Simulation summary

Compound, Symmetry, Method, Remark, Result
NbRuRhGa, F-43m, LDA, -, volume of the unit cell (16 atoms) 227.5 Å³; volume per atom 14.22 Å³
AgK2F6, C2/m, r2SCANh, -, volume of the unit cell 265.9 Å³; number of formula units Z 2
C3BrN, P21/m, PBEsol+D3, -, volume of the unit cell (10 atoms) 164.1 Å³
Mo16V16O87Se, Cm, r2SCAN+rVV10, -, volume of the unit cell 3331 Å³; number of atoms in the cell 240
Zn3Mg3N4, Pa-3, HSE06, -, volume of the unit cell (80 atoms) 940.0 Å³; volume per atom 11.75 Å³
Pd12Rh2Co, C2/m, PBEsol, doubtful: it relaxed to a cell whose proportions differ from the given one's by over 8%, volume of the unit cell (30 atoms) 426.2 Å³
VTlO3, Pbcm, r2SCAN+rVV10, -, volume of the unit cell (Z = 4) 322.4 Å³
Pd2LiH4, Fd-3m, r2SCAN, -, volume of the unit cell (Z = 8) 520.8 Å³
Pt4HfS6, C2/m, r2SCAN+D4, -, volume of the unit cell (Z = 2) 502.3 Å³
AuPtNb10, P-1, HSE06, -, volume of the unit cell 210.4 Å³; number of atoms in the cell 12
Cd2Ni3Si, R-3m, r2SCAN, -, "volume of the unit cell (hexagonal axes, Z = 3) 243.6 Å³"
Ir2CuAl4, R-3m, PBEsol, -, "volume of the unit cell (hexagonal axes, Z = 3) 306.1 Å³"
RhAg2CaCl8, P2/m, r2SCAN+rVV10, -, volume of the unit cell (Z = 1) 280.7 Å³
antifluorite Li2O, -, r2SCAN0, -, volume of the unit cell (Z = 4) 93.48 Å³
MgZr3Zn2NiAl2, Amm2, AM05, -, volume of the unit cell (Z = 2) 305.4 Å³
NbNiSe3, P21/m, r2SCAN+rVV10, -, volume of the unit cell 207.8 Å³; number of formula units Z 2; volume per atom 20.78 Å³
Hf3Nb3C2N4, Cm, optB88-vdW, -, volume of the unit cell 277.5 Å³; number of formula units Z 2
Ga3RuMg2, R-3m, SevenNet-0 (machine-learned potential), -, "volume of the unit cell (hexagonal axes, Z = 3) 302.8 Å³"
NbO(PO4), Pna21, r2SCAN, -, volume of the unit cell (Z = 4) 406.3 Å³; volume per atom 14.51 Å³
AuAl, Pnma, r2SCAN, -, volume of the unit cell 138.1 Å³; number of formula units Z 4
AlFeMn2, P4mm, r2SCAN, -, volume of the unit cell 53.24 Å³; number of atoms in the cell 4; volume per atom 13.31 Å³
LaGe2, R-3m, optPBE-vdW, -, volume of the unit cell (hexagonal axes) 233.0 Å³; number of atoms in the cell 9; volume per atom 25.89 Å³
InTi3, I4/mmm, PET-OMAD-S (machine-learned potential), -, volume of the unit cell 139.6 Å³; number of formula units Z 2; volume per atom 17.45 Å³
Ag3AuIn4O8, R-3m, r2SCAN, -, volume of the unit cell (hexagonal axes) 708.2 Å³; number of atoms in the cell 48
AcRa2SbO6, C2/m, HSE06, -, volume of the unit cell (Z = 2) 343.4 Å³
Ni2CaGeSi, P4/nmm, r2SCAN, -, volume of the unit cell 155.2 Å³; number of formula units Z 2
Cs2SrSn2Se2S2, C2/m, optB88-vdW, -, volume of the unit cell (18 atoms) 625.3 Å³
Sr2Ru12P7, P-6, r2SCAN, -, volume of the unit cell (Z = 1) 306.2 Å³
GaInBi2, P3m1, LDA, -, volume of the unit cell (4 atoms) 133.5 Å³
MnCeCsO3, Cmcm, r2SCAN+U, -, volume of the unit cell 488.4 Å³; number of formula units Z 4; volume per atom 20.35 Å³
CrWSb2, P-6m2, MACE-MPA-0 (machine-learned potential), not the ground state; doubtful: it relaxed to a cell whose proportions differ from the given one's by over 8%, volume of the unit cell 79.53 Å³; number of formula units Z 1; volume per atom 19.88 Å³
SeS2, P63/mmc, PBEsol+D3(BJ), doubtful: it relaxed to a cell whose proportions differ from the given one's by over 8%, volume of the unit cell (6 atoms) 103.0 Å³; volume per atom 17.17 Å³